Calculated properties

G-phase Al16Co7Hf6
functional: r2SCAN
volume of the unit cell: 1695 Å³
number of formula units Z: 4

AsN9 (space group R-3)
functional: r2SCAN+D3(BJ)
volume of the unit cell (hexagonal axes, 60 atoms): 870.1 Å³

SrBr2 (space group R-3m)
functional: PET-OMat-S+D3(BJ) (machine-learned potential)
volume of the unit cell (hexagonal axes): 651.3 Å³
number of formula units Z: 6

Ge4Bi3SbTe10 (space group Pm)
functional: r2SCAN
remark: doubtful: the k-mesh, or the interpolation on it, may be too coarse
volume of the unit cell: 598.9 Å³
number of formula units Z: 1

Ni2PtFe (space group Pmm2)
functional: EAM (force field)
volume of the unit cell: 93.51 Å³
number of atoms in the cell: 8

Rh4TiAl3 (space group P4/mmm)
functional: HSE06
volume of the unit cell: 107.8 Å³
number of atoms in the cell: 8

TiMgLa2Ba2O8 (space group Cmmm)
functional: HSE06
volume of the unit cell (Z = 2): 403.2 Å³
volume per atom: 14.40 Å³

CoFe3Hf2 (space group R-3m)
functional: r2SCAN
volume of the unit cell (hexagonal axes, 18 atoms): 258.1 Å³

cubic GaN
functional: PBE
volume of the unit cell: 94.08 Å³
number of formula units Z: 4

Sc2CS (space group R-3m)
functional: LDA
volume of the unit cell (hexagonal axes, Z = 3): 171.9 Å³

W2Zn2SrBa3O12 (space group R3m)
functional: r2SCAN+rVV10
volume of the unit cell (hexagonal axes): 783.0 Å³
number of formula units Z: 3
volume per atom: 13.05 Å³

TaCoNi2 (space group P4/mmm)
functional: BLYP
volume of the unit cell (Z = 1): 50.63 Å³